First-principles data

r2SCAN+U gives Ba2Sr2Ni8V8O31F (space group P1) a volume of the unit cell of 629.7 Å³ and a number of atoms in the cell of 52.

LDA predicts that MgLiSn (space group F-43m) has a volume of the unit cell (12 atoms) of 244.5 Å³.